Q: What does r2SCAN+rVV10 give for PdMgCsCl6 (space group C2, monoclinic)?
A: The spontaneous magnetization is 0.043 T.

Task: estimate the r²SCAN result for SnPt2Ca5 (space group I4/mcm, tetragonal).
Answer: absorption cross section per particle volume (C_abs/V) for a small sphere immersed in water, 400 to 700 nm 24 μm²/μm³ and absorption cross section per particle volume (C_abs/V) for a small sphere immersed in water, 700 to 1350 nm 8.2 μm²/μm³